rVV10 predicts that a freestanding sheet of Sn2ZrS4Se2 (#12) (1 layer) has a ΔH_f of -0.70 eV per atom.
optB88-vdW predicts that a (100) thin film of InNa4Br5 (about 14 Å thick ({310} on the underlying cubic axes), with Ag for the outermost Na) has an EA of 3.61 eV.
r2SCAN meta-GGA gives RhNi2B (#63) a mean Bader effective charge Q_B of Ni of 0.13 e, a mean Bader effective charge Q_B of Rh of -0.18 e and a mean Bader effective charge Q_B of B of -0.08 e.
r2SCAN meta-GGA predicts that CoCaH3 (#221) has an E(VB) − E(VB−1) in the spin channel of the valence-band maximum of 0.00 eV.
r2SCAN meta-GGA predicts that MgBa (#221) has an elastic stiffness constant C11 of 23.7 GPa, an elastic stiffness constant C12 of 13.1 GPa and an elastic stiffness constant C44 of 17.8 GPa.
r2SCAN meta-GGA predicts that crystalline Nb3MoC4 on amorphous HfSiO4 with 2 O/nm² between them (remark: a learned potential made the glass) has a work function of the separated electrode of 5.468 eV and an unrelaxed work of separation of 1.727 J/m².
r²SCAN + spin-orbit coupling gives hole transport in Sc3LaS6 (#11) (remark: The undoped crystal's own electrons and holes change the coefficient by 10 μV/K or more up to 10¹⁸ per cm³ at 900 K, and the second set's often at heavier doping and lower temperature too. Those values hang on the gap, and on giving electrons and holes the same relaxation time. r2SCAN usually makes a gap too narrow. HSE06 gives these bands a gap of 1.45 eV) a thermoelectric power (TEP) at 300 K with doping of 1e+18 per cubic centimetre of 446 μV/K, a thermoelectric power (TEP) at 300 K with doping of 1e+19 per cubic centimetre of 253 μV/K and a thermoelectric power (TEP) at 300 K with doping of 1e+20 per cubic centimetre of 93 μV/K.
HSE06 hybrid DFT gives PuNiKSe3 (#11) a calculated band gap E_g of 0.00 eV.
r²SCAN + spin-orbit coupling gives ScSeS (C2/m) (remark: The undoped crystal's own electrons and holes change the coefficient by 10 μV/K or more up to 10¹⁹ per cm³ at 600 K and up to 10²⁰ at 900 K, and the second set's often at heavier doping and lower temperature too. Those values hang on the gap, and on giving electrons and holes the same relaxation time. r2SCAN usually makes a gap too narrow. HSE06 gives these bands a gap of 0.89 eV) an undoped electrical conductivity over relaxation time along the third principal axis at 300 K of 0.00094 ×10¹⁸ per Ω m s, an undoped electrical conductivity over relaxation time along the third principal axis at 600 K of 0.11 ×10¹⁸ per Ω m s and an undoped electrical conductivity over relaxation time along the third principal axis at 900 K of 0.67 ×10¹⁸ per Ω m s.
r2SCAN meta-GGA predicts that Zn4Hg2S3Te3 (#156) (remark: without LO-TO splitting) has a highest phonon wavenumber at q = 0 (without LO–TO splitting) of 321 1/cm.
r2SCAN meta-GGA predicts that In4Ca9H (#87) has an electron occupation of the 5s subshell per indium atom of 1.6, an occupied In 5s band centre relative to E_F of -5.16 eV, an electron occupation of the 5p subshell per indium atom of 3.6, an occupied In 5p band centre relative to E_F of -1.02 eV, an electron occupation of the 1s subshell per hydrogen atom of 1.6 and an occupied H 1s band centre relative to E_F of -4.70 eV.
r2SCAN meta-GGA gives Zn5Ir (#65) a spectral extent of optical hyperbolicity of 0.00 eV and an average interband ε₂ between 800 and 2500 nm of 35.
HSE06 + spin-orbit coupling gives mobile electrons in CuPt-ordered In0.5Ga0.5P a (S²σ/τ)_max at T = 300 K subject to abs(S) ≥ 100 μV/K of 1.4 ×10¹⁰ W/(m K² s) and a (S²σ/τ)_max at T = 600 K subject to abs(S) ≥ 100 μV/K of 4.4 ×10¹⁰ W/(m K² s).
GFN1-xTB (tight binding) predicts that Ag2SeI4 (I4/m) has a volume of 33.7 Å³/atom.
r²SCAN+U gives Cu3ZnNi4O12 (Im-3) a net spin moment of 0.15 μ_B/atom.
r2SCAN meta-GGA predicts that spinel MgGa2O4 (Fd-3m) (at 600 K) has a frequency at 50% cumulative lattice thermal conductivity for 100 nm grains of 97 1/cm and a frequency at 90% cumulative lattice thermal conductivity for 100 nm grains of 283 1/cm.
HSE06 + spin-orbit coupling gives ordered Hg0.5Cd0.5Te (#8) an intrinsic Seebeck coefficient along the least conductive principal axis at 300 K of -617 μV/K, an intrinsic Seebeck coefficient along the least conductive principal axis at 600 K of -295 μV/K and an intrinsic Seebeck coefficient along the least conductive principal axis at 900 K of -192 μV/K.
r2SCAN meta-GGA predicts that Ba2Au4Ge3As (P-4m2) has an ω_p of 4.05 eV, a Fermi velocity v_F (rms) of 5.65 ×10⁵ m/s, a ρ_0λ product of 18.7 ×10⁻¹⁶ Ω m², a minimum plasma frequency of 2.23 eV, a plasma frequency along the direction where it is highest of 4.70 eV and a ρλ product along the best axis of 14.1 ×10⁻¹⁶ Ω m².
r²SCAN+U gives GdCu3Mn4O12 (Im-3) a spectral reflectance R(λ) at 450 nm of 29 %, a spectral reflectance R(λ) at 550 nm of 22 %, a spectral reflectance R(λ) at 633 nm of 22 % and a spectral reflectance R(λ) at 650 nm of 23 %.
r²SCAN+D3(BJ) predicts that ordered Cd0.6Zn0.4Se0.4Te0.6 (#160) has a directionally averaged hole effective mass (harmonic mean) of 0.297 m_0.
r²SCAN+rVV10 predicts that the SrBaSiSe4 (11-2) surface (#11) has a surface energy σ of 0.50 J/m².
r2SCAN meta-GGA predicts that Ir3La4Ge (#25) has a density of states at the Fermi energy including spin-orbit interaction of 0.52 per eV per atom.
r2SCAN meta-GGA gives Ca2Os2O7 (Fd-3m) a B_0 of 176 GPa.
r²SCAN+rVV10 gives NaInTeSe (Cc) a m_h at 12° to the (001) plane normal of 0.36 m_0, an effective mass of holes in the b direction of 0.96 m_0 and a m_h* (12° from a) of 1.8 m_0.
r²SCAN + spin-orbit coupling gives mobile electrons in CaSr2Ba3Te6 (#12) a thermoelectric power (TEP) at 900 K with doping of 1e+18 per cubic centimetre of -629 μV/K, a thermoelectric power (TEP) at 900 K with doping of 1e+19 per cubic centimetre of -431 μV/K, a thermoelectric power (TEP) at 900 K with doping of 1e+20 per cubic centimetre of -238 μV/K and a thermoelectric power (TEP) at 900 K with doping of 1e+21 per cubic centimetre of -81 μV/K.
r²SCAN+rVV10 predicts that Sn2CaTe4 (#63) has a DOS at E_F of 0.065 per eV per atom.
r²SCAN+rVV10 predicts that PaScTe4 (#12) has a mean Bader atomic volume of scandium of 12.0 Å^3, a mean Bader atomic volume of protactinium of 21.9 Å^3 and a mean Bader atomic volume of tellurium of 43.0 Å^3.
r²SCAN+U gives CoMgLi2Cl6 (#146) a net spin moment of 0.00 μ_B/atom.
HSE06 hybrid DFT predicts that a Li substitutional on Zn (Li_Zn) in a-Zn–Sn–O (20 at.% Zn, 20 at.% Sn and 60 at.% O) (mean over sites) (remark: this method failed its lab check; a learned potential made the glass) has a transition level ε(0/-) measured from the VBM of 0.79 eV and a transition level ε(0/-) measured down from the CBM of 1.71 eV.
r²SCAN+rVV10 predicts that SiH4Te (Amm2) has a nearest-neighbour H–H distance of 0.75 Å, a Si–H nearest-neighbor distance of 1.48 Å and a Si–Te nearest-neighbor distance of 2.51 Å.
r2SCAN meta-GGA predicts that lanthanum ammonium sulfate (#11) has an electron occupation of the 2p subshell per nitrogen atom of 4.2, a DOS-weighted average of E − E_VBM over occupied N 2p states of -7.09 eV, an electron occupation of the 1s subshell per hydrogen atom of 0.4, a DOS-weighted average of E − E_VBM over occupied H 1s states of -7.18 eV, an electron occupation of the 5d subshell per lanthanum atom of 1.1 and a DOS-weighted average of E − E_VBM over occupied La 5d states of -4.04 eV.
r²SCAN with HSE06 band edges gives TaN deposited on ZnSe(001) (remark: this method failed a lab check: a barrier's change between two contacts on one III–V crystal; this method failed a lab check: a barrier's change between two nitrides or other such compounds on Si or Ge) an electron injection barrier of 1.29 eV and a hole injection barrier of 1.00 eV.